crystal & space group & functional & remark & result \\
\hline
trigonal TiMoSSe3 & P3m1 & DFT (LDA) & - & unit-cell volume (Z = 1) 116.4 Å³ \\
rhombohedral BeZn4Se2Te3 & R3m & DFT-HSE06 & - & unit-cell volume (hexagonal axes, 30 atoms) 757.6 Å³ \\
cubic Rh2CuV & Fm-3m & r²SCAN+SOC & - & unit-cell volume 207.3 Å³; number of formula units Z 4; volume per atom 12.96 Å³ \\
orthorhombic W2IrNi & Pmmm & SevenNet-l3i5 (machine-learned potential) & doubtful: it relaxed to a cell whose proportions differ from the given one's by over 8% & unit-cell volume 57.94 Å³; number of atoms in the cell 4 \\
MgZrCuZn & F-43m & WC & - & unit-cell volume (Z = 4) 258.1 Å³ \\
orthorhombic Zr2CdIn & Cmmm & DFT-r2SCAN & - & unit-cell volume 173.1 Å³; number of formula units Z 2 \\
defect chalcopyrite CdAl2Te4 & - & r²SCAN+rVV10 & - & unit-cell volume 451.8 Å³; number of atoms in the cell 14; volume per atom 32.27 Å³ \\
cubic MgO & F-43m & DFT-PBEsol & - & unit-cell volume 95.68 Å³; number of formula units Z 4; volume per atom 11.96 Å³ \\
tetragonal HfGeO4 & I4_1/amd & r²SCAN+D3(BJ)-ATM & - & unit-cell volume 277.3 Å³; number of atoms in the cell 24; volume per atom 11.55 Å³ \\
rhombohedral V2MnCoSb2 & R3m & MACE-MPA-0 (machine-learned potential) & - & unit-cell volume (hexagonal axes) 296.7 Å³; number of atoms in the cell 18; volume per atom 16.48 Å³ \\
tetragonal perovskite SrHfO3 & - & DFT-PBEsol & - & unit-cell volume (Z = 4) 270.1 Å³ \\
tetragonal LaAu4 & I4/mmm & mBEEF & - & unit-cell volume (Z = 2) 212.2 Å³ \\
Ti2MoWAg6Al6 & Fmmm & PET-OMAD-S (machine-learned potential) & - & unit-cell volume 1020 Å³; number of formula units Z 4 \\
tetragonal ErPd5Si & P4/mmm & DFT-r2SCAN & - & unit-cell volume 112.5 Å³; number of formula units Z 1 \\
monoclinic Al2TaNbO8 & C2 & DFT-r2SCAN & - & unit-cell volume (24 atoms) 226.7 Å³ \\
hexagonal HfNi6Al & P-6m2 & DFT-HSE06 & - & unit-cell volume (8 atoms) 94.84 Å³ \\
TaC & F-43m & DFT-PBE & - & unit-cell volume 111.3 Å³; number of atoms in the cell 8 \\
SrCdAl4 & Cmmm & BEEF-vdW & - & unit-cell volume 273.4 Å³; number of atoms in the cell 12; volume per atom 22.79 Å³ \\
K2La2V3O10 & I4/mmm & DFT-PBE & - & unit-cell volume 439.3 Å³; number of formula units Z 2 \\
orthorhombic GeS3 & P2_12_12_1 & DFT-r2SCAN & - & unit-cell volume (Z = 4) 400.8 Å³ \\
tetragonal CoNi4Si10 & I4/mmm & GFN1-xTB (tight binding) & - & unit-cell volume 439.7 Å³; number of formula units Z 2 \\
rhombohedral HgMo6Se2S6 & R-3 & DFT-r2SCAN & - & unit-cell volume (hexagonal axes, Z = 3) 868.5 Å³ \\
monoclinic Au4Ag3CdIn & Cm & DFT-r2SCAN & - & unit-cell volume (18 atoms) 325.3 Å³; volume per atom 18.07 Å³ \\
orthorhombic KRh3Te3 & Immm & r²SCAN+rVV10 & - & unit-cell volume (Z = 4) 716.0 Å³ \\